First-principles data

Q: What does DFT (PBEsol) give for CdZnO2 [P3m1]?
A: The unit-cell volume is 55.76 Å³ and the number of atoms in the cell is 4.

Q: What does r2SCAN meta-GGA give for Ruddlesden-Popper Sr<sub>2</sub>SnO<sub>4</sub> [I4/mmm]?
A: The unit cell volume is 207.8 Å³ and the number of atoms in the cell is 14.

Task: estimate the r2SCAN+rVV10 result for HfO<sub>2</sub> [Pbcn].
Answer: volume of the conventional unit cell (12 atoms) 145.7 Å³

Q: What does BEEF-vdW give for TiTaMo2 [F-43m]?
A: The cell volume V is 263.3 Å³ and the number of atoms in the cell is 16.

Task: estimate the DFT-LDA result for FeCo<sub>2</sub>CSn [P4/mmm] (remark: doubtful).
Answer: conventional cell volume (5 atoms) 52.67 Å³

Q: What does r2SCAN meta-GGA give for LiMgB<sub>2</sub> [R3m]?
A: The conventional cell volume (hexagonal axes, Z = 3) is 147.0 Å³.

Task: estimate the MACE-MPA-0 (machine-learned potential) result for NaLiZnO2 [P3m1].
Answer: volume of the unit cell 56.29 Å³ and number of atoms in the cell 5

Task: estimate the DFT (PBEsol) result for Cs3RbTe2 [P-4m2].
Answer: volume of the conventional unit cell (6 atoms) 330.1 Å³

Task: estimate the r2SCAN+U result for Sr2TiReO6 [Fm-3m].
Answer: volume of the unit cell (40 atoms) 490.4 Å³ and volume per atom 12.26 Å³

Q: What does r2SCAN+D3(BJ) give for CaMgLaWO<sub>6</sub> [Cm]?
A: The conventional cell volume is 266.1 Å³ and the number of formula units Z is 2.

Task: estimate the r2SCAN meta-GGA result for Li47N11Te7 [Cm].
Answer: unit-cell volume (Z = 2) 1654 Å³

Q: What does DFT (PBEsol) give for MoFeB<sub>2</sub> [Pmc2<sub>1</sub>]?
A: The unit-cell volume (Z = 2) is 72.96 Å³ and the volume per atom is 9.120 Å³.

Task: estimate the HSE06 hybrid DFT result for Cu<sub>2</sub>In<sub>5</sub>GaP<sub>4</sub>S<sub>4</sub> [I-42m].
Answer: cell volume 732.0 Å³, number of formula units Z 2 and volume per atom 22.88 Å³

Task: estimate the EAM (force field) result for PdPt3Ni6 [Pm].
Answer: cell volume 122.6 Å³ and number of formula units Z 1

Task: estimate the r2SCAN meta-GGA result for Mn<sub>2</sub>AsP [R3m].
Answer: unit cell volume (hexagonal axes, 12 atoms) 252.5 Å³

Q: What does HSEsol give for olivine Mg<sub>2</sub>SiO<sub>4</sub>?
A: The volume of the unit cell is 283.9 Å³ and the number of formula units Z is 4.